DFT results

At the r²SCAN level, V2ZrP [No. 63] shows an interband ε2 (0.5 eV) of 40, an interband ε2 (0.75 eV) of 38, an interband ε2 (1 eV) of 34, an interband ε2 (1.25 eV) of 32, an interband ε2 (1.5 eV) of 29 and an interband ε2 (2 eV) of 22.

At the r²SCAN level, Ca3Ag2In9 [Immm] shows an interband ε2 (3 eV) of 14 and an interband ε2 (5 eV) of 4.1.